Calculated properties

With r²SCAN, we obtain for the copper palladium oxide Cu<sub>2</sub>PdO<sub>4</sub> (space group P-1, No. 2) (at 300 K) a grain-interior phonon thermal conductivity parallel to a at 100 nm grain size of 11 W/(m K), a lattice contribution to the thermal conductivity along b within one grain of size 100 nm of 7.7 W/(m K) and a κ<sub>L</sub> along c in a single 100 nm grain of 8.4 W/(m K). With r2SCAN+U, we obtain for the magnesium cobalt iron oxide MgCoFe<sub>4</sub>O<sub>8</sub> (space group R3m, No. 160) (at 600 K) a grain-interior phonon thermal conductivity parallel to a at 100 nm grain size of 5.4 W/(m K), a lattice contribution to the thermal conductivity along b within one grain of size 100 nm of 5.4 W/(m K) and a κ<sub>L</sub> along c in a single 100 nm grain of 5.0 W/(m K). With r2SCAN+rVV10, we obtain for Ga<sub>2</sub>BaSiSe<sub>6</sub> (space group P1, No. 1) (at 600 K) a grain-interior phonon thermal conductivity parallel to a at 100 nm grain size of 0.44 W/(m K), a lattice contribution to the thermal conductivity along b within one grain of size 100 nm of 0.49 W/(m K) and a κ<sub>L</sub> along c in a single 100 nm grain of 0.45 W/(m K). Calculations on BaGeB<sub>2</sub>Se<sub>6</sub> (space group P1, No. 1) (at 300 K) with r²SCAN yield a grain-interior phonon thermal conductivity parallel to a at 100 nm grain size of 1.4 W/(m K), a lattice contribution to the thermal conductivity along b within one grain of size 100 nm of 1.3 W/(m K) and a κ<sub>L</sub> along c in a single 100 nm grain of 1.2 W/(m K). With r²SCAN, we obtain for rutile SnO2 (space group P42/mnm) (at 300 K) a grain-interior phonon thermal conductivity parallel to a at 100 nm grain size of 20 W/(m K), a lattice contribution to the thermal conductivity along b within one grain of size 100 nm of 20 W/(m K) and a κ<sub>L</sub> along c in a single 100 nm grain of 31 W/(m K). With r2SCAN+rVV10, we obtain for CdAg<sub>2</sub>SiTe<sub>3</sub>Se (space group Cm, No. 8) (at 300 K) a grain-interior phonon thermal conductivity parallel to a at 100 nm grain size of 0.49 W/(m K), a lattice contribution to the thermal conductivity along b within one grain of size 100 nm of 0.49 W/(m K) and a κ<sub>L</sub> along c in a single 100 nm grain of 0.40 W/(m K). With r²SCAN, we obtain for Cu<sub>2</sub>PO<sub>4</sub>F (space group C2/c, No. 15) (at 300 K) a grain-interior phonon thermal conductivity parallel to a at 100 nm grain size of 1.4 W/(m K), a lattice contribution to the thermal conductivity along b within one grain of size 100 nm of 1.5 W/(m K) and a κ<sub>L</sub> along c in a single 100 nm grain of 1.3 W/(m K). Calculations on Ba<sub>2</sub>BiCmO<sub>6</sub> (space group P2<sub>1</sub>/c, No. 14) (at 300 K) with r²SCAN yield a grain-interior phonon thermal conductivity parallel to a at 100 nm grain size of 1.6 W/(m K), a lattice contribution to the thermal conductivity along b within one grain of size 100 nm of 1.6 W/(m K) and a κ<sub>L</sub> along c in a single 100 nm grain of 1.3 W/(m K). Calculations on CsAlF<sub>4</sub>·2H<sub>2</sub>O (space group C2/c, No. 15) (at 300 K) with r²SCAN yield a grain-interior phonon thermal conductivity parallel to a at 100 nm grain size of 1.2 W/(m K), a lattice contribution to the thermal conductivity along b within one grain of size 100 nm of 0.78 W/(m K) and a κ<sub>L</sub> along c in a single 100 nm grain of 1.1 W/(m K). Calculations on barium cuprate (space group Cmcm, No. 63) (at 300 K) with r²SCAN yield a grain-interior phonon thermal conductivity parallel to a at 100 nm grain size of 2.7 W/(m K), a lattice contribution to the thermal conductivity along b within one grain of size 100 nm of 2.7 W/(m K) and a κ<sub>L</sub> along c in a single 100 nm grain of 5.2 W/(m K). With r²SCAN, we obtain for Sr2CuFeO3S (space group P4/nmm) (at 300 K) a grain-interior phonon thermal conductivity parallel to a at 100 nm grain size of 2.6 W/(m K), a lattice contribution to the thermal conductivity along b within one grain of size 100 nm of 2.6 W/(m K) and a κ<sub>L</sub> along c in a single 100 nm grain of 0.89 W/(m K). Calculations on the lanthanum gold oxide LaAuO<sub>2</sub> (space group Immm, No. 71) (at 300 K) with r²SCAN yield a grain-interior phonon thermal conductivity parallel to a at 100 nm grain size of 4.4 W/(m K), a lattice contribution to the thermal conductivity along b within one grain of size 100 nm of 4.2 W/(m K) and a κ<sub>L</sub> along c in a single 100 nm grain of 7.1 W/(m K). Calculations on the gadolinium lutetium oxide GdLu<sub>7</sub>O<sub>12</sub> (space group I2<sub>1</sub>2<sub>1</sub>2<sub>1</sub>, No. 24) (at 600 K) with r²SCAN yield a grain-interior phonon thermal conductivity parallel to a at 100 nm grain size of 3.8 W/(m K), a lattice contribution to the thermal conductivity along b within one grain of size 100 nm of 3.6 W/(m K) and a κ<sub>L</sub> along c in a single 100 nm grain of 3.7 W/(m K). With r²SCAN, we obtain for strontianite (strontium carbonate) (at 600 K) a lattice contribution to the thermal conductivity along b within one grain of size 100 nm of 1.7 W/(m K) and a κ<sub>L</sub> along c in a single 100 nm grain of 1.7 W/(m K). Calculations on CoMgTeO<sub>6</sub> (space group P-31c, No. 163) (at 600 K) with r2SCAN+U yield a grain-interior phonon thermal conductivity parallel to a at 100 nm grain size of 3.8 W/(m K), a lattice contribution to the thermal conductivity along b within one grain of size 100 nm of 3.8 W/(m K) and a κ<sub>L</sub> along c in a single 100 nm grain of 2.0 W/(m K). Calculations on Ba2YAlO5 (space group P21/c) (at 300 K) with r²SCAN yield a grain-interior phonon thermal conductivity parallel to a at 100 nm grain size of 1.5 W/(m K), a lattice contribution to the thermal conductivity along b within one grain of size 100 nm of 1.8 W/(m K) and a κ<sub>L</sub> along c in a single 100 nm grain of 1.4 W/(m K). Calculations on MnLa<sub>4</sub>Si<sub>3</sub>O<sub>13</sub> (space group P6<sub>3</sub>, No. 173) (at 300 K) with r2SCAN+U yield a grain-interior phonon thermal conductivity parallel to a at 100 nm grain size of 1.5 W/(m K), a lattice contribution to the thermal conductivity along b within one grain of size 100 nm of 1.5 W/(m K) and a κ<sub>L</sub> along c in a single 100 nm grain of 1.7 W/(m K). With r²SCAN, we obtain for the strontium yttrium manganese sulfide Sr<sub>2</sub>YMnS<sub>5</sub> (space group Cmc2<sub>1</sub>, No. 36) (at 600 K) a grain-interior phonon thermal conductivity parallel to a at 100 nm grain size of 1.2 W/(m K), a lattice contribution to the thermal conductivity along b within one grain of size 100 nm of 0.43 W/(m K) and a κ<sub>L</sub> along c in a single 100 nm grain of 0.54 W/(m K). With r2SCAN+rVV10, we obtain for Au<sub>2</sub>BaSiS<sub>4</sub> (space group I222, No. 23) (at 300 K) a grain-interior phonon thermal conductivity parallel to a at 100 nm grain size of 2.1 W/(m K), a lattice contribution to the thermal conductivity along b within one grain of size 100 nm of 0.56 W/(m K) and a κ<sub>L</sub> along c in a single 100 nm grain of 1.0 W/(m K). Calculations on chromium sulfide bromide (space group Pmmn, No. 59) (at 600 K) with r2SCAN+rVV10 yield a grain-interior phonon thermal conductivity parallel to a at 100 nm grain size of 7.0 W/(m K), a lattice contribution to the thermal conductivity along b within one grain of size 100 nm of 3.8 W/(m K) and a κ<sub>L</sub> along c in a single 100 nm grain of 0.38 W/(m K). Calculations on the yttrium palladium arsenide YPdAs (space group Pnma, No. 62) (at 300 K) with r²SCAN (remark: metallic, and in good metals electrons carry most of the heat; the lattice part leaves out scattering by electrons, so may be too high) yield a grain-interior phonon thermal conductivity parallel to a at 100 nm grain size of 1.3 W/(m K), a lattice contribution to the thermal conductivity along b within one grain of size 100 nm of 1.9 W/(m K) and a κ<sub>L</sub> along c in a single 100 nm grain of 1.3 W/(m K). Calculations on FeTi<sub>2</sub>O<sub>10</sub>P<sub>2</sub> (space group P2<sub>1</sub>/c, No. 14) (at 300 K) with r2SCAN+U yield a grain-interior phonon thermal conductivity parallel to a at 100 nm grain size of 3.0 W/(m K), a lattice contribution to the thermal conductivity along b within one grain of size 100 nm of 3.0 W/(m K) and a κ<sub>L</sub> along c in a single 100 nm grain of 2.6 W/(m K). Calculations on CuMgSe<sub>2</sub>O<sub>6</sub> (space group C2/m, No. 12) (at 300 K) with r²SCAN yield a grain-interior phonon thermal conductivity parallel to a at 100 nm grain size of 3.6 W/(m K), a lattice contribution to the thermal conductivity along b within one grain of size 100 nm of 8.2 W/(m K) and a κ<sub>L</sub> along c in a single 100 nm grain of 5.2 W/(m K). With r2SCAN+rVV10, we obtain for the strontium calcium phosphide Sr<sub>2</sub>CaP<sub>2</sub> (space group Cmc2<sub>1</sub>, No. 36) (at 600 K) a grain-interior phonon thermal conductivity parallel to a at 100 nm grain size of 1.1 W/(m K), a lattice contribution to the thermal conductivity along b within one grain of size 100 nm of 0.76 W/(m K) and a κ<sub>L</sub> along c in a single 100 nm grain of 0.80 W/(m K). With r²SCAN, we obtain for La2Ta3O8S2 (space group Pnnm) (at 300 K) a grain-interior phonon thermal conductivity parallel to a at 100 nm grain size of 2.7 W/(m K), a lattice contribution to the thermal conductivity along b within one grain of size 100 nm of 1.9 W/(m K) and a κ<sub>L</sub> along c in a single 100 nm grain of 4.3 W/(m K). Calculations on CaCrSi4O10 (space group P4/ncc) (at 300 K) with r2SCAN+U yield a κ<sub>L</sub> along c in a single 100 nm grain of 0.98 W/(m K). With r²SCAN, we obtain for minrecordite CaZnC<sub>2</sub>O<sub>6</sub> (at 600 K) a grain-interior phonon thermal conductivity parallel to a at 100 nm grain size of 2.3 W/(m K), a lattice contribution to the thermal conductivity along b within one grain of size 100 nm of 2.3 W/(m K) and a κ<sub>L</sub> along c in a single 100 nm grain of 1.7 W/(m K). Calculations on GdScS3 (space group Pnma) (at 600 K) with r²SCAN yield a grain-interior phonon thermal conductivity parallel to a at 100 nm grain size of 1.1 W/(m K), a lattice contribution to the thermal conductivity along b within one grain of size 100 nm of 1.1 W/(m K) and a κ<sub>L</sub> along c in a single 100 nm grain of 0.95 W/(m K). With r²SCAN, we obtain for BaSi2-type barium digermanide (at 600 K) a grain-interior phonon thermal conductivity parallel to a at 100 nm grain size of 0.45 W/(m K), a lattice contribution to the thermal conductivity along b within one grain of size 100 nm of 0.55 W/(m K) and a κ<sub>L</sub> along c in a single 100 nm grain of 0.50 W/(m K). Calculations on the potassium yttrium scandium sulfide K<sub>3</sub>Y<sub>2</sub>ScS<sub>6</sub> (space group C2/m, No. 12) (at 600 K) with r2SCAN+rVV10 yield a grain-interior phonon thermal conductivity parallel to a at 100 nm grain size of 2.0 W/(m K), a lattice contribution to the thermal conductivity along b within one grain of size 100 nm of 1.9 W/(m K) and a κ<sub>L</sub> along c in a single 100 nm grain of 1.2 W/(m K). Calculations on SnCaB<sub>2</sub>S<sub>6</sub> (space group R-3, No. 148) (at 300 K) with r²SCAN yield a grain-interior phonon thermal conductivity parallel to a at 100 nm grain size of 1.9 W/(m K), a lattice contribution to the thermal conductivity along b within one grain of size 100 nm of 1.9 W/(m K) and a κ<sub>L</sub> along c in a single 100 nm grain of 1.4 W/(m K). With r2SCAN+rVV10, we obtain for ordered SnSe<sub>0.25</sub>S<sub>0.75</sub> (space group Pm, No. 6) (at 300 K) a grain-interior phonon thermal conductivity parallel to a at 100 nm grain size of 1.1 W/(m K), a lattice contribution to the thermal conductivity along b within one grain of size 100 nm of 2.6 W/(m K) and a κ<sub>L</sub> along c in a single 100 nm grain of 0.69 W/(m K).